Crystal, Symmetry, Method, Computed SOC-corrected minimum direct gap [eV]
RbC₂N₂I₃, Pmmn, r²SCAN+rVV10, 3.45
BiMgS₂Cl, C2/m, r²SCAN, 2.23
Tl2CeGeSe4, P2/m, r²SCAN+rVV10, 0.24
InTa₃O₉, P2₁/m, r²SCAN, 3.55